DFT results

According to r²SCAN+rVV10, Ba2AlBiAs [#11] has a calculated band gap including spin-orbit coupling of 0.00 eV. According to r²SCAN, NbRh3Sn2 [#74] has a calculated band gap including spin-orbit coupling of 0.00 eV. At the r²SCAN+rVV10 level, YbCd(OH)2Br2 [#156] shows a calculated band gap including spin-orbit coupling of 0.00 eV. At the HSE level, Ba2CaTe2 [#127] shows a calculated band gap including spin-orbit coupling of 0.00 eV.